Calculations on Ta₂AuZn (space group P4/mmm) with HSE06 yield an elastic stiffness constant C13 of 144.7 GPa, an elastic stiffness constant C33 of 254.8 GPa, an elastic stiffness constant C44 of 126.6 GPa, an isotropic Poisson ratio (VRH) of 0.310, a longitudinal sound velocity v_l (polycrystalline) of 4.287 km/s and an aggregate shear-wave velocity V_S of 2.248 km/s.